Simulation summary

r2SCAN+rVV10 run on RbAl(NH2)4 [P4/n] finished: vibrational entropy S_vib at T = 50 K = 25 J/(mol K), vibrational entropy S_vib at T = 100 K = 66 J/(mol K), vibrational entropy S_vib at T = 200 K = 137 J/(mol K), vibrational entropy S_vib at T = 298 K = 200 J/(mol K), vibrational entropy S_vib at T = 600 K = 346 J/(mol K), vibrational entropy S_vib at T = 1000 K = 476 J/(mol K)
r²SCAN run on CsCOF3 [P21/c] finished: vibrational entropy S_vib at T = 50 K = 45.6 J/(mol K), vibrational entropy S_vib at T = 100 K = 88.8 J/(mol K), vibrational entropy S_vib at T = 200 K = 144.0 J/(mol K), vibrational entropy S_vib at T = 298 K = 183.6 J/(mol K), vibrational entropy S_vib at T = 600 K = 267.6 J/(mol K), vibrational entropy S_vib at T = 1000 K = 337.8 J/(mol K)
r2SCAN+rVV10 run on Cs5Br4Cl [Immm] finished: vibrational entropy S_vib at T = 50 K = 154 J/(mol K), vibrational entropy S_vib at T = 100 K = 300 J/(mol K), vibrational entropy S_vib at T = 200 K = 465 J/(mol K), vibrational entropy S_vib at T = 298 K = 563 J/(mol K), vibrational entropy S_vib at T = 600 K = 736 J/(mol K), vibrational entropy S_vib at T = 1000 K = 864 J/(mol K)
r²SCAN run on rutile GeO2 [P42/mnm] finished: vibrational entropy S_vib at T = 50 K = 0.9 J/(mol K), vibrational entropy S_vib at T = 100 K = 6.0 J/(mol K), vibrational entropy S_vib at T = 200 K = 22.8 J/(mol K), vibrational entropy S_vib at T = 298 K = 40.2 J/(mol K), vibrational entropy S_vib at T = 600 K = 81.9 J/(mol K), vibrational entropy S_vib at T = 1000 K = 117.6 J/(mol K) [experimental value: standard entropy = 39.71 J/(mol K) (crII, 298.15 K)]
r²SCAN run on AgGaSeS [Cc] finished: vibrational entropy S_vib at T = 50 K = 27.6 J/(mol K), vibrational entropy S_vib at T = 100 K = 62.0 J/(mol K), vibrational entropy S_vib at T = 200 K = 114.8 J/(mol K), vibrational entropy S_vib at T = 298 K = 150.8 J/(mol K), vibrational entropy S_vib at T = 600 K = 218.0 J/(mol K), vibrational entropy S_vib at T = 1000 K = 268.4 J/(mol K)
r²SCAN run on Mg2MnN2 [C2/m] finished: vibrational entropy S_vib at T = 50 K = 3.0 J/(mol K), vibrational entropy S_vib at T = 100 K = 15.5 J/(mol K), vibrational entropy S_vib at T = 200 K = 51.0 J/(mol K), vibrational entropy S_vib at T = 298 K = 85.0 J/(mol K), vibrational entropy S_vib at T = 600 K = 159.5 J/(mol K), vibrational entropy S_vib at T = 1000 K = 220.5 J/(mol K)
r²SCAN run on Li4NpO5 [I4/m] finished: vibrational entropy S_vib at T = 50 K = 8 J/(mol K), vibrational entropy S_vib at T = 100 K = 37 J/(mol K), vibrational entropy S_vib at T = 200 K = 116 J/(mol K), vibrational entropy S_vib at T = 298 K = 187 J/(mol K), vibrational entropy S_vib at T = 600 K = 340 J/(mol K), vibrational entropy S_vib at T = 1000 K = 462 J/(mol K)
r²SCAN run on DySCl [P21/c] finished: vibrational entropy S_vib at T = 50 K = 12.0 J/(mol K), vibrational entropy S_vib at T = 100 K = 35.4 J/(mol K), vibrational entropy S_vib at T = 200 K = 74.4 J/(mol K), vibrational entropy S_vib at T = 298 K = 101.4 J/(mol K), vibrational entropy S_vib at T = 600 K = 151.8 J/(mol K), vibrational entropy S_vib at T = 1000 K = 189.6 J/(mol K)